{"compound": "monoclinic Cu2NiAlS4", "space_group": "C2", "method": "r2SCAN meta-GGA", "magnetic moment [Bohr magnetons per atom]": 0.0}
{"compound": "orthorhombic ScZr5Ni6", "space_group": "Immm", "method": "r2SCAN meta-GGA", "enthalpy of formation [eV per atom]": -0.3}
{"compound": "Li5Fe5Si7O24", "space_group": "P1", "method": "r²SCAN+U", "stiffness coefficient c24 [GPa]": 2.7, "stiffness coefficient c25 [GPa]": 1.7, "stiffness coefficient c26 [GPa]": 2.4, "stiffness coefficient c34 [GPa]": 0.4, "stiffness coefficient c35 [GPa]": -1.9, "stiffness coefficient c36 [GPa]": 1.0}
{"compound": "monoclinic Tl3Tb2HoSe6", "space_group": "C2/m", "method": "r²SCAN+rVV10", "effective hole mass along the ab-plane normal [m₀]": 0.16, "hole effective mass along the b axis [m₀]": 0.44, "hole mass along the a-axis [m₀]": 0.44}